Computed values

C6H28N6S6Ge2 (P-1, No. 2) by DFT (r2SCAN) → volume of the conventional unit cell (Z = 2) 1023 Å³
MgZnSi (P6_3/mmc, No. 194) by PET-OMat-S (machine-learned potential) → cell volume V (6 atoms) 107.7 Å³
LaAu2Sn2 (P4/nmm, No. 129) by DFT (r2SCAN) → cell volume V 245.3 Å³, number of formula units Z 2, volume per atom 24.53 Å³
Li3Sb (Fm-3m) by DFT (PBE) → cell volume (Z = 4) 281.1 Å³
UB (C2/m, No. 12) by DFT (r2SCAN) → unit-cell volume (Z = 4) 105.4 Å³
CsCl-type thallium chloride by r2SCANh → conventional cell volume (Z = 1) 56.56 Å³
UMo4C4 (I4/m, No. 87) by SevenNet-l3i5 (machine-learned potential) → unit cell volume (Z = 2) 219.7 Å³, volume per atom 12.20 Å³
perovskite SrOsO3 (Pnma, No. 62) by DFT (r2SCAN) → conventional cell volume 246.8 Å³, number of atoms in the cell 20
SnPb3Se4 (C2/m) by GFN1-xTB (tight binding) → unit cell volume (32 atoms) 879.0 Å³
Ga6AsP5 (R3, No. 146) by WC → volume of the unit cell (hexagonal axes, 36 atoms) 754.8 Å³
YbCd2Sb2 (P-3m1) by r2SCAN+rVV10 → volume of the unit cell (Z = 1) 139.2 Å³
KHf2N3 (I4/mmm, No. 139) by DFT (r2SCAN) → cell volume V 183.5 Å³, number of atoms in the cell 12
Mg2Zn3S5 (I-4m2, No. 119) by DFT (PBEsol) → cell volume V 410.1 Å³, number of formula units Z 2
V2W (C2/m, No. 12) by N12 → cell volume V (Z = 2) 83.92 Å³
Ru4GeSi3 (R3, No. 146) by DFT (PBEsol) → cell volume V (hexagonal axes) 316.6 Å³, number of formula units Z 3
ordered Sr2Sn0.5Si0.5O4 (F222, No. 22) by DFT (r2SCAN) → unit cell volume (56 atoms) 924.9 Å³
Na2LiVO4 (I-4) by DFT (r2SCAN) → conventional cell volume (Z = 2) 206.6 Å³
Ga3PBiSb (P3m1, No. 156) by DFT (PBE) → cell volume (6 atoms) 170.5 Å³
marcasite-type ruthenium diantimonide (Pnnm, No. 58) by DFT (r2SCAN) → unit cell volume 129.0 Å³, number of atoms in the cell 6
Ba3Ir2Ga (P-31m, No. 162) by DFT (r2SCAN) → cell volume (12 atoms) 374.2 Å³, volume per atom 31.18 Å³
UV2 (Fd-3m, No. 227) by r2SCAN+SOC → unit cell volume (Z = 8) 385.1 Å³, volume per atom 16.05 Å³
Zn2In2S5 (R3m) by r2SCAN+rVV10 → cell volume (hexagonal axes) 588.3 Å³, number of atoms in the cell 27
InAlO3 (R3c, No. 161) by PBEsol+D3(BJ) → unit-cell volume (hexagonal axes) 302.2 Å³, number of atoms in the cell 30, volume per atom 10.07 Å³
antimony sulfate (Sb2(SO4)3) (R-3, No. 148) by DFT (r2SCAN) → cell volume (hexagonal axes) 1608 Å³, number of atoms in the cell 102, volume per atom 15.76 Å³